crystal & symmetry & functional & S–O nearest-neighbor distance [angstrom] & Sb–F nearest-neighbor distance [angstrom] & Ag–F nearest-neighbor distance [angstrom] \\
\hline
AgF6O2SSb & P21/c & r²SCAN & 1.44 & 1.90 & 2.47 \\